DFT results

* HgCd2BeTe4 (mercury cadmium beryllium telluride) (space group P-4m2, No. 115), carriers: holes: PBEsol, with HSE06's band energies μh (best axis, full matrix elements) 370 cm²/Vs, in-plane hole mobility (ab plane of a tetragonal, trigonal or hexagonal crystal) 370 cm²/Vs, c-axis hole mobility (tetragonal, trigonal or hexagonal crystal) 210 cm²/Vs, product of the hole mobility and the 3/2 power of the relative DOS effective mass 42 cm²/Vs, hole momentum relaxation time 55 fs, magnitude of the thermoelectric power α for hole doping of 10¹⁸ cm⁻³ within that model 310 μV K⁻¹